DFT results

Crystal, Symmetry, Method, Result
Hf2V3Pt, R-3m, HSEsol+SOC, lowest ω_opt(Γ) (< 0 if imaginary) 115.7 cm⁻¹
Ca2AgIn5, I4/mmm, r2SCAN, hyperbolic bandwidth 0.00 eV; average interband ε₂ between 800 and 2500 nm 55
Ba2AlH7, C2/c, r2SCAN, elastic modulus c11 74.8 GPa; elastic modulus c12 17.0 GPa; elastic modulus c13 22.1 GPa; elastic modulus c22 52.1 GPa; elastic modulus c23 26.2 GPa; elastic modulus c33 54.0 GPa
FePd6Te, P4/mmm, r2SCAN, unscreened plasma energy of the conduction electrons 3.41 eV; lowest of the three principal unscreened plasma energies 3.08 eV; LSPR quality factor −ε′/ε″ (λ = 633 nm) 0.25; solar absorptance of an opaque sample 36 %; luminous transmittance T_lum for a 10 nm thin film 17 %; hyperbolic bandwidth 0.00 eV